First-principles data

r²SCAN+rVV10 predicts that Bi(PO3F)(IO3) (P21/c) (window: 700 1400) has a position of the strongest Raman peak between 700 and 1400 cm⁻¹ of 774 cm^-1, a differential Raman cross-section per unit volume of the most intense peak between 700 and 1400 cm⁻¹ of 397.9 10⁻⁹ per cm and steradian, a total Raman dS/dΩ (non-LO modes, 700–1400 cm⁻¹) of 582.2 10⁻⁹ per cm and steradian, a peak area of the strongest Raman mode in the 700–1400 cm⁻¹ region normalized to the area of the entire spectrum of 12 % and a highest zone-centre vibrational wavenumber excluding the longitudinal-optical (LO) shift of 1184 cm^-1.